Computed values

- Cu₂TiAl (space group #225): DFT (r2SCAN) λ × mean-squared phonon energy from r2SCAN (SOC correction included, if any) 128 meV², logarithmic average phonon frequency ω_log 16.9 meV